Simulation summary

crystal	space group	case	theory	remark	result
Au1 Na2 Sb1	Cmcm, orthorhombic	Na self-interstitial (Na_{i}), in the growth that favours it most	r2SCAN+rVV10 with HSE06 band edges	-	formation energy with Fermi level at valence band top (charge +1) 0.35 eV; formation energy with Fermi level at valence band top (charge 0) 1.01 eV
C5 Fe1 O5	C2/c, monoclinic	+2% biaxial strain in the (001) plane	rVV10	doubtful: two programs disagree under rVV10	hole mass (harmonic mean over directions) 6.223 m_e